Calculated properties

| Formula | Space group | Functional | Remark | Result |
|---|---|---|---|---|
| Ni2Ca2O5 | Pbam | r2SCAN+U | - | elastic constant (C44) 58.3 GPa; elastic constant (C55) 75.2 GPa; elastic constant (C66) 81.3 GPa |
| Al2Cs2As2O7 | Imm2 | r2SCAN meta-GGA | - | elastic constant (C11) 137 GPa; elastic constant (C12) 26.8 GPa; elastic constant (C13) 40.5 GPa; elastic constant (C22) 59.8 GPa; elastic constant (C23) 41.7 GPa; elastic constant (C33) 68.1 GPa |
| GaPt2ScSr | I-4m2 | r2SCAN meta-GGA | - | elastic constant (C11) 120 GPa; elastic constant (C12) 79.8 GPa; elastic constant (C13) 80.4 GPa; elastic constant (C33) 157 GPa; elastic constant (C44) 26.1 GPa; elastic constant (C66) 43.9 GPa |
| DyVB4 | Pbam | r2SCAN meta-GGA | - | elastic constant (C44) 226 GPa; elastic constant (C55) 222 GPa; elastic constant (C66) 231 GPa |
| Al3AuSr2 | Fmmm | r2SCAN meta-GGA | - | elastic constant (C44) 34.6 GPa; elastic constant (C55) 28.8 GPa; elastic constant (C66) 26.2 GPa |
| Ni9Mn2W | P4/mmm | r2SCAN meta-GGA | - | elastic constant (C11) 298 GPa; elastic constant (C12) 164 GPa; elastic constant (C13) 163 GPa; elastic constant (C33) 291 GPa; elastic constant (C44) 145 GPa; elastic constant (C66) 146 GPa |
| Al5Cu7Zr | Imm2 | r2SCAN meta-GGA | - | elastic constant (C11) 239 GPa; elastic constant (C12) 79.2 GPa; elastic constant (C13) 89.5 GPa; elastic constant (C22) 298 GPa; elastic constant (C23) 51.8 GPa; elastic constant (C33) 288 GPa |
| Rh2BaF12 | P-1 | r2SCAN+rVV10 | - | elastic constant (C44) 16.1 GPa; elastic constant (C55) 18.2 GPa; elastic constant (C66) 19.8 GPa; elastic constant (C14) -2.4 GPa; elastic constant (C15) 2.0 GPa; elastic constant (C16) -4.5 GPa |
| Cu6AuIn | P-6m2 | r2SCAN meta-GGA | - | elastic constant (C11) 192 GPa; elastic constant (C12) 130 GPa; elastic constant (C13) 101 GPa; elastic constant (C33) 235 GPa; elastic constant (C44) 36.8 GPa |
| InSe (indium monoselenide) | Pnnm | r2SCAN+rVV10 | - | elastic constant (C44) 20.4 GPa; elastic constant (C55) 20.0 GPa; elastic constant (C66) 30.3 GPa |
| GaMgBa3 | Cmcm | r2SCAN+rVV10 | - | elastic constant (C44) 9.5 GPa; elastic constant (C55) 10.1 GPa; elastic constant (C66) 9.3 GPa |
| GaAgBa2 | P21/m | r2SCAN meta-GGA | - | elastic constant (C46) -1.3 GPa |
| C8H10CdClN5O2S2 | P21 | r2SCAN+rVV10 | - | elastic constant (C46) -4.0 GPa |
| CaCF | C2/m | r2SCAN meta-GGA | - | elastic constant (C11) 116 GPa; elastic constant (C12) 43.2 GPa; elastic constant (C13) 58.1 GPa; elastic constant (C22) 113 GPa; elastic constant (C23) 39.4 GPa; elastic constant (C33) 108 GPa |
| SnY2CaO6 | R3 | r2SCAN meta-GGA | - | elastic constant (C15) 8.8 GPa |
| La2YRh4Ga3 | P-4m2 | r2SCAN meta-GGA | elastically unstable | elastic constant (C11) 146 GPa; elastic constant (C12) 90.6 GPa; elastic constant (C13) 85.9 GPa; elastic constant (C33) 153 GPa; elastic constant (C44) -3.5 GPa; elastic constant (C66) 49.8 GPa |
| Al2MgY2 | Cmmm | r2SCAN meta-GGA | - | elastic constant (C44) 39.1 GPa; elastic constant (C55) 74.4 GPa; elastic constant (C66) 57.4 GPa |
| Mn4ZnF10 | R-3m | r2SCAN+U | - | elastic constant (C11) 160 GPa; elastic constant (C12) 86.6 GPa; elastic constant (C13) 108 GPa; elastic constant (C33) 147 GPa; elastic constant (C44) 63.2 GPa; elastic constant (C14) 32.6 GPa |
| RuCoNb | P63/mmc | r2SCAN meta-GGA | - | elastic constant (C11) 426 GPa; elastic constant (C12) 181 GPa; elastic constant (C13) 145 GPa; elastic constant (C33) 448 GPa; elastic constant (C44) 81.4 GPa |
| Mg2BiSbO6 | R3 | r2SCAN meta-GGA | - | elastic constant (C11) 252 GPa; elastic constant (C12) 107 GPa; elastic constant (C13) 81.3 GPa; elastic constant (C33) 193 GPa; elastic constant (C44) 69.0 GPa; elastic constant (C14) 5.4 GPa |
| CuRuY | Imma | r2SCAN meta-GGA | - | elastic constant (C44) 66.7 GPa; elastic constant (C55) 58.4 GPa; elastic constant (C66) 34.1 GPa |
| Ti2Ni3Te3O16 | Cm | r2SCAN+U | - | elastic constant (C11) 199 GPa; elastic constant (C12) 77.1 GPa; elastic constant (C13) 50.1 GPa; elastic constant (C22) 257 GPa; elastic constant (C23) 62.0 GPa; elastic constant (C33) 125 GPa |
| MgSrBaP2 | Cmc21 | r2SCAN+rVV10 | - | elastic constant (C44) 23.6 GPa; elastic constant (C55) 34.6 GPa; elastic constant (C66) 27.8 GPa |
| Zr2CrB6 | P6/mmm | r2SCAN meta-GGA | - | elastic constant (C11) 573 GPa; elastic constant (C12) 61.3 GPa; elastic constant (C13) 101 GPa; elastic constant (C33) 412 GPa; elastic constant (C44) 203 GPa |